crystal & space group & functional & remark & total spin moment [μB/formula unit] \\
\hline
Sr₂PbO₄ & Pbam, orthorhombic & DFT (r2SCAN) & - & 0.00 \\
MnThF6 & Fm-3m & r2SCAN+U & the magnetic order is undecided & 5.00 \\
Co2Ni3Cu & P4/mmm & r2SCAN+rVV10 & - & 5.66 \\
Tl₂Ge₂Te₃ & C2/c, monoclinic & r2SCAN+rVV10 & - & 0.00 \\
rock-salt YN & - & hybrid DFT (HSE06) & - & 0.00 \\
Zn₂Be₇S₈ & P-4m2, tetragonal & DFT (r2SCAN) & - & 0.00 \\
xenotime YbPO₄ & - & PBE+D3 & - & 1.00 \\
U₃Rh₄Sn₁₃ & Pm-3n, cubic & DFT (r2SCAN) & - & 0.00 \\
NbWNi₂B₂ & Pmc2₁, orthorhombic & DFT-PBE & - & 0.00 \\
La2Ir5B4 & Fmmm & DFT (r2SCAN) & - & 0.00 \\
Hg₂Ge₂AsP₃ & C2, monoclinic & DFT (r2SCAN) & - & 0.00 \\
Ba12Ho7AlO24 & R-3 & hybrid DFT (HSE06) & 4f moments left out & 0.00 \\
HfTe & P-6m2, hexagonal & DFT-PBEsol & - & 0.00 \\
CuPuBr₆ & C2/m, monoclinic & r2SCAN+U+rVV10 & - & 3.00 \\
Cd₃CoS₄ & Amm2, orthorhombic & RPBE & another spin order may be lower & 3.00 \\
Sn₄Si₂TeSeS₆ & P1, triclinic & r2SCAN+rVV10 & - & 0.00 \\